Simulation summary

## orthorhombic Ta2NbGaN (Cmc21)
PBEsol results
unit-cell volume: 282.8 Å³
number of atoms in the cell: 20
volume per atom: 14.14 Å³

## tetragonal BaMnSb2 (I4/mmm)
MACE-MPA-0 (machine-learned potential) results
unit cell volume (Z = 4): 492.4 Å³

## Lu2O2S (P-3m1)
r2SCAN+rVV10 results
volume of the unit cell (5 atoms): 76.00 Å³

## rocksalt hafnium mononitride (Fm-3m)
RPBE results
unit cell volume: 94.83 Å³
number of formula units Z: 4
volume per atom: 11.85 Å³